[vdW-DF-cx] YIrIn (C2/m, no. 12): theoretical Eg = 0.00 eV